First-principles data

Formula & Symmetry & Case & Functional & Result \\
\hline
EuH2I2Sr & P4mm, #99 & - & r2SCAN+rVV10 & energy separation to the next valence band of the same spin 0.00 eV; energy separation between the spin-up and spin-down valence-band maxima 2.33 eV \\
Sb2Sc3 & R-3m, #166 & in the unit cell of Sc3Bi2 & DFT-LDA & density of states within about 0.2 eV of the Fermi energy 1.078 states/eV per atom \\